Simulation summary

hexagonal As2FeZr6 (P-62m, #189) was studied in mBEEF, where its unit-cell volume equals 171.0 Å³, its number of atoms in the cell equals 9 and its volume per atom equals 19.00 Å³. triclinic C3BiH9 (P-1, #2) was studied in r2SCAN+rVV10, where its unit cell volume equals 269.6 Å³ and its number of formula units Z equals 2. Within SevenNet-0 (machine-learned potential), orthorhombic LaOS (Cmce, #64) is found to have a cell volume V of 471.2 Å³ and a number of atoms in the cell of 24. Within OFR2, rhombohedral MoTa4 (R-3m, #166) is found to have a volume of the conventional unit cell (hexagonal axes) of 258.6 Å³ and a number of formula units Z of 3. Within r2SCAN0, cubic OPb2SSr6 (Fm-3m, #225) is found to have a unit cell volume (40 atoms) of 1251 Å³ and a volume per atom of 31.28 Å³. Within PBEsol, tetragonal silver orthosilicate (P42/n, #86) (remark: doubtful: it relaxed to a cell whose proportions differ from the given one's by over 8%) is found to have a unit cell volume of 254.0 Å³ and a number of formula units Z of 2. Within r2SCAN, SrMg5Ge3 (Pnma) is found to have a unit cell volume (Z = 4) of 789.8 Å³ and a volume per atom of 21.94 Å³. Within PBEsol, cubic MnZrF6 (Fm-3m) is found to have a cell volume of 553.5 Å³ and a number of formula units Z of 4. Within MACE-MPA-0 (machine-learned potential), monoclinic ordered Ta1.5Nb0.5O5 (Pm, #6) (remark: doubtful) is found to have a volume of the conventional unit cell (14 atoms) of 199.7 Å³. trigonal S3SeTa2 (P3m1, #156) was studied in PBE+D3(BJ), where its conventional cell volume equals 114.6 Å³ and its number of formula units Z equals 1. Within PBEsol, InHBr (Immm) is found to have a unit cell volume (12 atoms) of 312.7 Å³. RuSn2 (I4/mcm) was studied in r2SCAN, where its conventional cell volume (Z = 4) equals 234.9 Å³.